Computed values

InGaNAs [R3m] | PET-OMat-S (machine-learned potential) | bulk modulus K: 66 GPa
β-MgPd3 [Pm-3m, No. 221] | DFT (PBE) | average volume per atom: 15.6 A^3/atom